DFT results

* InSiTe₃ [C2/m]: GW (G0W0@r2SCAN) theoretical band gap 1.22 eV